Simulation summary

Ba6PtRu2O12Cl2 (P-3m1), (10-10) surface, ending in Ba3OCl over O, from the bulk band edges / HSE06 / surface IP: 4.46 eV
CaAl2Si2-type Mg2BaAs2 (10-10), terminated by half a plane of Ba, with MgAs beneath, from the bulk band edges / HSE06 / surface IP: 3.14 eV